Within r2SCAN+rVV10, CdCu₂GeTe₂Se₂ [C2] is found to have a mean Bader charge (Cu) of 0.32 e, a mean Bader charge (Cd) of 0.68 e, a mean Bader charge (Ge) of 0.68 e, a mean Bader charge (Te) of -0.35 e and a mean Bader charge (Se) of -0.65 e.
The V_Sb defect in GaPt₂Zr₂Sb [I4̄2d] was studied in HSE06, where its transition level above valence band (+1/0) equals 0.63 eV, its transition level below conduction band (+1/0) equals 0.77 eV, its transition level above valence band (0/-1) equals 0.84 eV, its transition level below conduction band (0/-1) equals 0.56 eV, its transition level above valence band (-1/-2) equals 0.99 eV and its transition level below conduction band (-1/-2) equals 0.41 eV.
Within r2SCAN, HgSr₂P₂ [Cmc2₁] is found to have a r2SCAN gap without the coupling of 0.74 eV.
cubic tantalum mononitride was studied in r2SCAN, where its energy of formation equals -1.0 eV per atom. In experiments on TaN (phase not stated), the formation enthalpy is -58.2 kcal/mol (298 K).
Within HSE06, Sc₂N [R3̄m] is found to have a sizes of the largest moments within atomic spheres (Sc) of 0.23 μB.
Ca2AuSb [Fm-3m] was studied in optB86b-vdW, where its volume equals 26 Å³ per atom.
WTa₂EuS₆ [P6̄2m] (temperature: 300) was studied in Boltzmann equation in PET-OMat, on a structure that the potential relaxed and DFT didn't, where its share of the lattice thermal conductivity that is tunnelling between modes at 300 K by the Boltzmann equation in a learned potential equals 0.66 %, its share of the heat-carrying phonons' scattering that is by four-phonon collisions at 300 K by the Boltzmann equation in a learned potential equals 7.1 %, its free path beyond which half of the heat is carried at 300 K by the Boltzmann equation in a learned potential equals 75.3 nm, its lattice thermal conductivity along a at 300 K by the Boltzmann equation in a learned potential equals 14.61 W/(m K), its lattice thermal conductivity along b at 300 K by the Boltzmann equation in a learned potential equals 14.61 W/(m K) and its lattice thermal conductivity along c at 300 K by the Boltzmann equation in a learned potential equals 3.91 W/(m K).
Ta3Fe2Ru [P4/mmm] was studied in r2SCAN, where its net moment equals 0.4 μB per atom.
ZnCuRbSe₂ [Cmme] was studied in HSE06, where its calculated least direct gap equals 3.05 eV and its calculated band gap with spin-orbit coupling equals 2.95 eV.
Within r2SCAN, a self-trapped hole (STH) in Ca₆K₂Si₄O₁₅ [P2/c] is found to have a trapping energy of 0.96 eV, a level above valence band of 2.65 eV and a distortion energy of 1.69 eV.
Within r2SCAN, InRu₆Nb₅ [P2/m] is found to have an electrons per atom (filled shells, In 5p) of 2.3 and a band centre from the Fermi level (filled shells, In 5p) of -3.83 eV.
Within r2SCAN+rVV10 shifted to the HSE06 gap, PuCuKSe₃ [Cmcm] is found to have a refractive index at 589 nm (along a) of 2.61, a refractive index at 589 nm (along b) of 2.62 and a refractive index at 589 nm (along c) of 2.21.